{"compound": "ZnHfN₂", "space_group": "R3̄m", "method": "hybrid DFT (HSE06)", "volume of the unit cell (hexagonal axes, 12 atoms) [Å³]": 164.6}